* BaPtRhO6 [P312, no. 149]: r²SCAN + SOC magnetocrystalline anisotropy K 9.62 MJ/m³, magnetic anisotropy ΔE 8.2 meV per magnetic atom
* Fe3Pd12Ag [P4/mmm, no. 123]: r²SCAN + SOC magnetocrystalline anisotropy K -0.22 MJ/m³, magnetic anisotropy ΔE -0.11 meV per magnetic atom, total spin magnetisation (μ₀M_spin) 0.70 T
* Hf5Mn4Zn [P4/mmm, no. 123]: r²SCAN + SOC magnetocrystalline anisotropy K 13.0 MJ/m³, magnetic anisotropy ΔE 7.0 meV per magnetic atom, μ₀H_K 85 T, magnetic hardness parameter 10.50, upper bound on (BH)_max 30 kJ/m³, total spin magnetisation (μ₀M_spin) 0.39 T
* La6MnBi2 [P-62m]: r²SCAN + SOC magnetocrystalline anisotropy K 0.13 MJ/m³, magnetic anisotropy ΔE 0.24 meV per magnetic atom, total spin magnetisation (μ₀M_spin) 0.05 T